Simulation summary

When vanadium telluride (V2Te3) (C2/m) is calculated with DFT-HSE06, the computed least direct gap is 0.88 eV.

We ran DFT-HSE06 on FrTlBr2 (R-3m) and found that its computed least direct gap is 4.14 eV, its computed band gap with spin-orbit coupling is 3.66 eV and its computed least direct gap with spin-orbit coupling is 3.91 eV.